First-principles data

* Zn₂PtBaSi [No. 107]: GGA-PBEsol basal-plane ρλ 16.27 10⁻¹⁶ Ω m², ρ0 × λ (∥ c) 17.68 10⁻¹⁶ Ω m², ν (Hill average) 0.332, polycrystalline longitudinal sound velocity 3.833 km s⁻¹, shear sound speed (polycrystalline) 1.923 km s⁻¹, Debye temperature from elastic constants 236.6 K